[r2SCAN + spin-orbit coupling] BaPt2S3 (P41212) (remark: The undoped crystal's own electrons and holes change the coefficient by 10 μV/K or more up to 10¹⁸ per cm³ at 900 K, and the second set's often at heavier doping and lower temperature too. Those values hang on the gap, and on giving electrons and holes the same relaxation time. r2SCAN usually makes a gap too narrow): undoped thermopower at 600 K with ∇T along c = -766 uV/K, undoped thermopower at 900 K with ∇T along c = -638 uV/K
[HSE06 + spin-orbit coupling] AgCuAl₂Te₄ (I4̄2m, No. 121): Seebeck coefficient at zero doping and T = 900 K = -377 uV/K
[r2SCAN + spin-orbit coupling] CdZnSeS (R3m) (remark: The undoped crystal's own electrons and holes change the coefficient by 10 μV/K or more up to 10¹⁸ per cm³ at 900 K, and the second set's often at heavier doping and lower temperature too. Those values hang on the gap, and on giving electrons and holes the same relaxation time. r2SCAN usually makes a gap too narrow. HSE06 gives these bands a gap of 1.49 eV): intrinsic Seebeck coefficient along the a axis at 600 K = -462 uV/K, intrinsic Seebeck coefficient along the a axis at 900 K = -324 uV/K, undoped thermopower at 600 K with ∇T along c = -859 uV/K, undoped thermopower at 900 K with ∇T along c = -601 uV/K
[HSE06 + spin-orbit coupling] YMoB₄ (Pbam, No. 55): Seebeck coefficient at zero doping and T = 300 K = -17 uV/K, Seebeck coefficient at zero doping and T = 600 K = -17 uV/K, Seebeck coefficient at zero doping and T = 900 K = -23 uV/K
[r2SCAN + spin-orbit coupling] ZrSe₂ (R3̄m, No. 166) (remark: The undoped crystal's own electrons and holes change the coefficient by 10 μV/K or more up to 10¹⁹ per cm³ at 600 K and up to 10¹⁹ at 900 K, and the second set's often at heavier doping and lower temperature too. Those values, of which some even have their sign reversed, hang on the gap, and on giving electrons and holes the same relaxation time. r2SCAN usually makes a gap too narrow. HSE06 gives these bands a gap of 0.71 eV): intrinsic Seebeck coefficient along the a axis at 300 K = 112 uV/K, intrinsic Seebeck coefficient along the a axis at 600 K = -17 uV/K, intrinsic Seebeck coefficient along the a axis at 900 K = -52 uV/K, undoped thermopower at 300 K with ∇T along c = -383 uV/K, undoped thermopower at 600 K with ∇T along c = -50 uV/K, undoped thermopower at 900 K with ∇T along c = 14 uV/K
[r2SCAN + spin-orbit coupling] PrP₅ (P2₁/m, No. 11) (remark: The undoped crystal's own electrons and holes change the coefficient by 10 μV/K or more up to 10¹⁸ per cm³ at 300 K, up to 10²⁰ at 600 K and up to 10²⁰ at 900 K, and the second set's often at heavier doping and lower temperature too. Those values, of which some even have their sign reversed, hang on the gap, and on giving electrons and holes the same relaxation time. r2SCAN usually makes a gap too narrow. In the DFT code and without spin-orbit coupling, HSE06 gives these bands a gap of 0.53 eV): thermoelectric power of the undoped crystal along its least conducting principal axis at 300 K = 77 uV/K, thermoelectric power of the undoped crystal along its least conducting principal axis at 600 K = 39 uV/K, thermoelectric power of the undoped crystal along its least conducting principal axis at 900 K = 14 uV/K
[HSE06 + spin-orbit coupling] MgHg₂CdTe₄ (I4̄2m, No. 121): intrinsic Seebeck coefficient along the a axis at 600 K = -509 uV/K, intrinsic Seebeck coefficient along the a axis at 900 K = -331 uV/K, undoped thermopower at 600 K with ∇T along c = -496 uV/K, undoped thermopower at 900 K with ∇T along c = -322 uV/K
[HSE06 + spin-orbit coupling] RuAl₂ (I4/mmm, No. 139): Seebeck coefficient at zero doping and T = 300 K = 484 uV/K, Seebeck coefficient at zero doping and T = 600 K = 256 uV/K, Seebeck coefficient at zero doping and T = 900 K = 188 uV/K
[r2SCAN + spin-orbit coupling] Cu₂CdGeTeS₃ (Cm, No. 8) (remark: The undoped crystal's own electrons and holes change the coefficient by 10 μV/K or more up to 10¹⁸ per cm³ at 600 K and up to 10¹⁹ at 900 K, and the second set's often at heavier doping and lower temperature too. Those values, of which some even have their sign reversed, hang on the gap, and on giving electrons and holes the same relaxation time. r2SCAN usually makes a gap too narrow. HSE06 gives these bands a gap of 1.17 eV): Seebeck coefficient at zero doping and T = 300 K = -550 uV/K, Seebeck coefficient at zero doping and T = 600 K = -275 uV/K, Seebeck coefficient at zero doping and T = 900 K = -186 uV/K
[r2SCAN + spin-orbit coupling] AgBiOS (P4/nmm, No. 129) (remark: The undoped crystal's own electrons and holes change the coefficient by 10 μV/K or more up to 10¹⁸ per cm³ at 600 K and up to 10¹⁹ at 900 K, and the second set's often at heavier doping and lower temperature too. Those values, of which some even have their sign reversed, hang on the gap, and on giving electrons and holes the same relaxation time. r2SCAN usually makes a gap too narrow. HSE06 gives these bands a gap of 1.12 eV): Seebeck coefficient at zero doping and T = 600 K = -201 uV/K, Seebeck coefficient at zero doping and T = 900 K = -160 uV/K
[r2SCAN + spin-orbit coupling] Ag₃PO₄ (Pmn2₁, No. 31) (remark: The undoped crystal's own electrons and holes change the coefficient by 10 μV/K or more up to 10¹⁹ per cm³ at 600 K and up to 10²⁰ at 900 K, and the second set's often at heavier doping and lower temperature too. Those values, of which some even have their sign reversed, hang on the gap, and on giving electrons and holes the same relaxation time. r2SCAN usually makes a gap too narrow. HSE06 gives these bands a gap of 1.85 eV): intrinsic Seebeck coefficient along the a axis at 600 K = -543 uV/K, intrinsic Seebeck coefficient along the a axis at 900 K = -371 uV/K, undoped thermopower at 600 K with ∇T along b = -350 uV/K, undoped thermopower at 900 K with ∇T along b = -255 uV/K, undoped thermopower at 600 K with ∇T along c = -544 uV/K, undoped thermopower at 900 K with ∇T along c = -371 uV/K
[r2SCAN + spin-orbit coupling] Ba₂GaSnAs (P2₁/m, No. 11) (remark: The undoped crystal's own electrons and holes change the coefficient by 10 μV/K or more up to 10¹⁹ per cm³ at 300 K, up to 10²⁰ at 600 K and up to 10²⁰ at 900 K, and the second set's often at heavier doping and lower temperature too. Those values hang on the gap, and on giving electrons and holes the same relaxation time. r2SCAN usually makes a gap too narrow. HSE06 gives these bands a gap of 0.22 eV): Seebeck coefficient at zero doping and T = 300 K = 25 uV/K, Seebeck coefficient at zero doping and T = 600 K = 27 uV/K, Seebeck coefficient at zero doping and T = 900 K = 17 uV/K
[r2SCAN + spin-orbit coupling] SbAs₃Se₆ (P2₁/m, No. 11) (remark: The undoped crystal's own electrons and holes change the coefficient by 10 μV/K or more up to 10¹⁸ per cm³ at 600 K and up to 10¹⁹ at 900 K, and the second set's often at heavier doping and lower temperature too. Those values, of which some even have their sign reversed, hang on the gap, and on giving electrons and holes the same relaxation time. r2SCAN usually makes a gap too narrow. HSE06 gives these bands a gap of 0.91 eV): intrinsic Seebeck coefficient along the direction of highest electrical conductivity at 300 K = -510 uV/K, intrinsic Seebeck coefficient along the direction of highest electrical conductivity at 600 K = -302 uV/K, intrinsic Seebeck coefficient along the direction of highest electrical conductivity at 900 K = -225 uV/K, undoped Seebeck coefficient along the second-best conducting direction at 300 K = -393 uV/K, undoped Seebeck coefficient along the second-best conducting direction at 600 K = -219 uV/K, undoped Seebeck coefficient along the second-best conducting direction at 900 K = -140 uV/K
[r2SCAN + spin-orbit coupling] MgCdSi₂As₄ (I4̄, No. 82): Seebeck coefficient at zero doping and T = 900 K = -365 uV/K
[r2SCAN + spin-orbit coupling] GaAlAsP (R3m, No. 160): Seebeck coefficient at zero doping and T = 900 K = -302 uV/K
[r2SCAN + spin-orbit coupling] BaPdF4 (I4/mcm) (remark: The undoped crystal's own electrons and holes change the coefficient by 10 μV/K or more up to 10¹⁸ per cm³ at 900 K, and the second set's often at heavier doping and lower temperature too. Those values hang on the gap, and on giving electrons and holes the same relaxation time. r2SCAN usually makes a gap too narrow. HSE06 gives these bands a gap of 3.75 eV; The holes are so heavy that they may hop rather than move in bands, which the calculation assumes): intrinsic Seebeck coefficient along the a axis at 900 K = -786 uV/K, undoped thermopower at 900 K with ∇T along c = -1065 uV/K
[HSE06 + spin-orbit coupling] SrGaSn (P63/mmc): Seebeck coefficient at zero doping and T = 300 K = -5 uV/K, Seebeck coefficient at zero doping and T = 600 K = -15 uV/K, Seebeck coefficient at zero doping and T = 900 K = -27 uV/K
[HSE06 + spin-orbit coupling] trirutile-type Bi₂MgO₆: Seebeck coefficient at zero doping and T = 600 K = -751 uV/K, Seebeck coefficient at zero doping and T = 900 K = -529 uV/K
[HSE06 + spin-orbit coupling] WMo₂Se₄S₂ (P3m1, No. 156): Seebeck coefficient at zero doping and T = 600 K = -436 uV/K, Seebeck coefficient at zero doping and T = 900 K = -293 uV/K